Bi₂SbTe (R3̄m, no. 166), (101̄0) face, 8.0 Å thin film / HSE06 hybrid DFT / E_vac − EF 4.4 eV
scheelite-type NaNdO₈W₂ (I4̄, no. 82) / r2SCAN meta-GGA / aa component of the lattice thermal conductivity tensor at 300 K (BTE with r2SCAN force constants) 2.29 W/(m K) / phonon thermal conductivity along b at 300 K from r²SCAN Boltzmann transport calculations 2.29 W/(m K) / c-axis κ_lat at 300 K from first-principles Boltzmann transport (r²SCAN) 1.79 W/(m K) / MFP below which phonons contribute 50% of κ_lat at 300 K (r²SCAN, BTE) 12.4 nm / directionally averaged lattice thermal conductivity κl at 300 K for a monoisotopic composition (Peierls–Boltzmann equation, r2SCAN) 2.13 W/(m K) / τ_4ph⁻¹/τ_tot⁻¹ for heat-carrying modes (r2SCAN-BTE, T = 300 K) 6.8 %
In2Ga2AlSb5 (C2221), +0.5% biaxial strain in the (001) plane / r2SCAN meta-GGA / V/N 32 Å³/atom
Zn3Mo2O9 (P21/m) / r2SCAN meta-GGA / static relative permittivity 9
Al₄Ga₂Zn₅ (C2/m, no. 12) / r2SCAN meta-GGA / Zn 3d PDOS at EF (states/eV/Zn atom) 0.009 / Ga 4s PDOS at EF (states/eV/Ga atom) 0.078 / Ga 4p PDOS at EF (states/eV/Ga atom) 0.39 / Al 3p PDOS at EF (states/eV/Al atom) 0.28
Ag₃RbS₂ (C2/m, no. 12) / r2SCAN meta-GGA / Vzz at the Rb nucleus -2.29 ×10²¹ V/m² / EFG asymmetry parameter η at the Rb site 0.50 / magnitude of CQ(Rb) 7.39 MHz / max. NQR freq. (Rb) 3.85 MHz
Ba₂InO₆Re (Fm3̄m, no. 225) / r2SCAN meta-GGA / plasma frequency ωp 1.66 eV / rms band velocity at the Fermi level 1.85 ×10⁵ m/s / electrical resistivity times electron MFP 34.2 ×10⁻¹⁶ Ω m² / spin polarization of the current 100 %
Bi₁₄Mo₅O₃₆ (C2, no. 5), V(O), Wyckoff 4c, x = 0.12, y = 0.78, z = 0.02, in the chemical potential limit that most favors the defect / r2SCAN with HSE06 band edges (remark: further charges may be stable) / energy of defect formation with the Fermi level at the gap centre 0.02 eV